First-principles data

formula, space group, method, result
V3Ta2N5, P-6m2, PBEsol, unit cell volume (10 atoms) 93.36 Å³; volume per atom 9.336 Å³
B1 scandium arsenide, -, MS2, unit cell volume (8 atoms) 162.7 Å³